{"formula": "YRhWO6", "sg": "P-31c", "xc": "r²SCAN", "formation energy from the elements [eV atom⁻¹]": -2.23}
{"formula": "In4Al2NSb5", "sg": "Pm", "xc": "GGA-PBEsol", "formation energy from the elements [eV atom⁻¹]": 0.05}